Computed values

| Crystal | Space group | experimental value | Theory | Remark | Result |
|---|---|---|---|---|---|
| Hg<sub>2</sub>Y | P6/mmm | - | the RPA on formation and cohesion (on r2SCAN's orbitals) | - | RPA-calculated E<sub>form</sub> -0.51 eV/atom; RPA cohesive energy 2.20 eV/atom |
| HgGeSb<sub>2</sub> | I-42d | - | the RPA on formation and cohesion (on r2SCAN's orbitals) | - | RPA-calculated E<sub>form</sub> 0.12 eV/atom; RPA cohesive energy 2.32 eV/atom |
| β-Mg3As2 | P-3m1 | Mg3As2 (phase not stated): formation enthalpy = -440 kJ/mol (298 K, Knudsen effusion mass spectrometry) | the RPA on formation and cohesion (on r2SCAN's orbitals) | - | RPA-calculated E<sub>form</sub> -0.77 eV/atom; RPA cohesive energy 2.72 eV/atom |
| Bi2In2Te5 | P-3m1 | - | the RPA on formation and cohesion (on r2SCAN's orbitals) | from fcc In | RPA-calculated E<sub>form</sub> -0.228 eV/atom |